GeSSnTe (space group R3m) by HSE06 -> volume of the conventional unit cell (hexagonal axes) 633.6 Å³, number of formula units Z 6